{"formula": "Mg2Ga2SeS4", "sg": "P-3m1", "case": "Ga-site Si (SiGa), under the most favorable growth conditions for the defect", "xc": "r²SCAN+rVV10 with HSE06 band edges", "remark": "further charges may be stable", "formation energy at the VBM for charge state +1 [eV]": 0.61, "formation energy at the VBM for charge state -1 [eV]": 3.04}